DFT results

Compound & Symmetry & Case & Theory & Remark & Result \\
\hline
MnSO3·3H2O(10-1) surface & P2_1/c, monoclinic & terminated by H (out of OH), with OH, OH, S, O (out of OH), H, O, Mn, OH2, O, O, OH2, Mn, O, H, OH, S, OH, OH, OH, OH, S, OH and H beneath & r2SCAN+U+rVV10 & - & magnetic moment within the atomic spheres of the uppermost Mn atoms 4.14 μB \\
Ag6CuF8 & C2/m, monoclinic & - & r2SCAN & - & effective density of states in the valence band at 300 K 1.1e+21 cm^-3; energy separation to the next valence band of the same spin 0.31 eV; energy distance to the opposite-spin VBM 0.36 eV \\
layered lithium niobite & - & Ir-for-Li substitution (IrLi), 25% Ir-doped & HSE06 & doubtful: the moment doesn't fit the electron count, so bands are partly filled on this k-mesh & theoretical HOMO-LUMO energy gap ΔEHL 0.000 eV; total magnetic moment per cell 1.876 μB; highest spin moment of any atom 1.754 μB \\
InHfTe2 & P-3m1, trigonal & - & r2SCAN+rVV10 & - & atomic volume 29.4 Å3/atom \\
D022 VAl3 & I4/mmm & +6.75% shear strain between [100] and [001] & vdW-DF-cx & - & lowest zone-centre optic mode frequency (negative when imaginary) 216.1 cm-1 \\
BaNp2F11 & Ibam & - & r2SCAN & - & closest Np–F contact distance 2.11 angstrom; closest Ba–F contact distance 2.67 angstrom \\
AsSe2 & C2/m, monoclinic & vacancy on the Se sublattice (VSe), 4i site at (0.47, 0, 0.17) & r2SCAN+rVV10 with HSE06 band edges & further charges may be stable; By its imaginary polar vibration the perfect crystal would distort at 0 K, and these numbers are for the undistorted form & (0/−2) charge transition level above the VBM 0.39 eV; (0/−2) charge transition level below the CBM 0.72 eV \\
sodium magnesium trifluoride(100) surface & Pnma, orthorhombic & terminated by 2 F, with Na beneath & r2SCAN & - & outward relaxation of surface F atoms relative to the slab center -0.19 angstrom \\
Ba2V2O5 & P4/mmm, tetragonal & - & r2SCAN & - & magnetic moment per atom 0.00 μB per atom \\
CaCuSeF & P4/nmm, tetragonal & - & r2SCAN & - & principal EFG component Vzz at the Ca site 0.90 ×10²¹ V/m²; quadrupole asymmetry parameter for calcium 0.00; modulus of the calcium nuclear quadrupole coupling e²Qq/h 0.892 MHz; highest nuclear quadrupole resonance frequency of calcium 0.191 MHz; principal EFG component Vzz at the Cu site -0.49 ×10²¹ V/m²; quadrupole asymmetry parameter for copper 0.00 \\
ordered PtTe0.5Se1.5 & C2/m, monoclinic & conduction-band electrons & r2SCAN + SOC & The undoped crystal's own electrons and holes change the coefficient by 10 μV/K or more up to 10¹⁹ per cm³ at 300 K, up to 10²⁰ at 600 K and up to 10²⁰ at 900 K, and the second set's often at heavier doping and lower temperature too. Those values hang on the gap, and on giving electrons and holes the same relaxation time. r2SCAN usually makes a gap too narrow. HSE06 gives these bands a gap of 0.30 eV & Seebeck coefficient at 600 K and a carrier concentration of 1e+18 cm⁻³ -79 μV K⁻¹; Seebeck coefficient at 600 K and a carrier concentration of 1e+19 cm⁻³ -94 μV K⁻¹; Seebeck coefficient at 600 K and a carrier concentration of 1e+20 cm⁻³ -165 μV K⁻¹; Seebeck coefficient at 600 K and a carrier concentration of 1e+21 cm⁻³ -88 μV K⁻¹ \\
CaI2(0001)/CdCl2(0001) & - & - & r2SCAN+rVV10 with HSE06 band edges & - & VBO (CaI2 relative to CdCl2) 1.98 eV; CBO (CaI2 relative to CdCl2) 1.40 eV \\